First-principles data

CaLa₂RuO₆ (No. 14) | BEEF-vdW | computed widest gap near the Fermi level 1.459 eV | computed gap between filled and empty levels 0.119 eV
Ca₂ZrPbO₆ (No. 146) | r²SCAN | computed widest gap near the Fermi level 3.000 eV | computed gap between filled and empty levels 3.000 eV